Sc4C3 (I-43d, cubic) by hybrid DFT (HSE06) -> unit cell volume (28 atoms) 372.4 Å³
Ca3RhCu (P21/m, monoclinic) by PET-OMat-S (machine-learned potential) -> conventional cell volume 250.5 Å³, number of atoms in the cell 10
Hf3Zr2MnGaSb2 (Amm2, orthorhombic) by vdW-DF2 -> cell volume 411.1 Å³, number of atoms in the cell 18, volume per atom 22.84 Å³
Pb3HgTe4 (P-43m) by DFT (r2SCAN) -> unit-cell volume (Z = 1) 359.7 Å³
orthorhombic perovskite TmNiO3 by DFT (r2SCAN) -> volume of the unit cell (Z = 4) 203.8 Å³
BaPb4Se5 (Immm, orthorhombic) by WC -> volume of the unit cell 602.4 Å³, number of formula units Z 2, volume per atom 30.12 Å³
HfSc3Ge4Sb4 (I4mm) by PET-OMAD-S (machine-learned potential) -> unit cell volume 495.0 Å³, number of atoms in the cell 24
Ta2V3Mo (R-3m, rhombohedral) by r2SCAN+SOC -> unit-cell volume (hexagonal axes, 18 atoms) 277.2 Å³